Computed values

Compound; Space group; Case; Method; Remark; Result
Ca3CoO6; C2; -; r2SCAN+U; -; "convex hull distance ΔE_hull 168 meV atom⁻¹; ρ_calc 3.64 g/cm3"
NbSeO₅; P1; -; r2SCAN+rVV10 and r2SCAN; signs depend on the cell's orientation; "piezoelectric strain coefficient d11 1.7 pC/N; piezoelectric strain coefficient d12 0.6 pC/N; piezoelectric strain coefficient d13 -2.0 pC/N; piezoelectric strain coefficient d14 -1.1 pC/N; piezoelectric strain coefficient d15 1.5 pC/N; piezoelectric strain coefficient d16 35.4 pC/N"
Cd₄Sr₂Ba₂Si₃Ge; I4mm; in the unit cell of Ba₂Sr₂Mg₄Si₃Ge; GAM; -; density of states N(E) averaged over approximately EF ± 0.4 eV 0.207 states/eV per atom
Np2N3; Ia-3; -; r2SCAN meta-GGA; -; "ε2^inter(0.5 eV) 18; ε2^inter(0.75 eV) 15; ε2^inter(1 eV) 14; ε2^inter(1.25 eV) 10; ε2^inter(1.5 eV) 8.5; ε2^inter(2 eV) 6.4"
AgNa₂As; Cmcm; n-type conduction; r2SCAN+SOC; The undoped crystal's own electrons and holes change the coefficient by 10 μV/K or more up to 10¹⁸ per cm³ at 900 K, and the second set's often at heavier doping and lower temperature too. Those values hang on the gap, and on giving electrons and holes the same relaxation time. r2SCAN usually makes a gap too narrow. HSE06 gives these bands a gap of 1.22 eV; peak relaxation-time-normalized power factor at 300 K with S at least 100 μV K⁻¹ in absolute value 7.9 ×10¹⁰ W/(m K² s)
alpha-Si₃N₄; -; O dopant on a N site (O_N), 6c (0.0, 0.69, 0.04); r2SCAN with HSE06 band edges; -; "E(−1/+1) - E_VBM 4.21 eV; E_CBM - E(−1/+1) 1.92 eV"
MnGa(101) (P4/mmm) covered by tantalum nitride (11-20) (P-62m); -; -; r2SCAN+rVV10; -; shortest interatomic distance across the interface 1.92 Å
Ca2Bi2O5; P-1; holes; HSE06 hybrid DFT; -; "maximum S²σ/τ at 300 K 5.7 ×10¹⁰ W/(m K² s); maximum S²σ/τ at 600 K 6.7 ×10¹⁰ W/(m K² s); maximum S²σ/τ at 900 K 6.3 ×10¹⁰ W/(m K² s)"
Hf₃Sc₂N₄(0001); P-3m1; Hf-terminated, with N beneath; r2SCAN meta-GGA; -; outward displacement of the outermost Hf atoms relative to the slab centre -0.04 Å
In2P3N7; P-421m; -; r2SCAN meta-GGA; -; net spin moment 0.00 μB/atom
MnCa₂SbO₆; C2/m; -; r2SCAN meta-GGA; not the ground state; me* 1.18 m_e
AgBiF4; I41/amd; (110) surface, ending in 2 F over AgBi; r2SCAN meta-GGA; -; outward displacement of the outermost F atoms relative to the slab centre -0.18 Å
CoCaC; P4₂/mmc; -; the RPA on formation and cohesion (on r2SCAN's orbitals); -; atomisation energy per atom within the random phase approximation (RPA) 4.12 eV per atom
C₆H₂O₂Cl₄·3H₂O; P-1; -; r2SCAN+rVV10; -; "first-neighbor distance r(H–O) 0.97 Å; first-neighbor distance r(C–O) 1.34 Å; NN C–C separation 1.39 Å; first-neighbor distance r(C–Cl) 1.71 Å"
BaP3; C2/m; at 300 K; r2SCAN meta-GGA; -; "median group velocity of heat-carrying phonons along the direction of highest thermal conductivity 2.0 km s⁻¹; median lifetime of heat-carrying phonons along the direction of highest thermal conductivity 12 ps"
Zn₄Rh₄La₃; Immm; -; r2SCAN meta-GGA; -; "spectral width of the hyperbolic regime 0.00 eV; mean interband ε″ (800–2500 nm) 42"